Computed values

r²SCAN predicts that Cr8Ta3W (P3m1) has an energy above hull of 147 meV/atom, a cohesive energy of 4.85 eV/atom, a states at Fermi level of 0.93 per eV per atom, an unenhanced Sommerfeld coefficient of 26.3 mJ/(mol K²), a density of 11.73 g/cm³ and a formation energy with spin-orbit coupling of 0.122 eV/atom.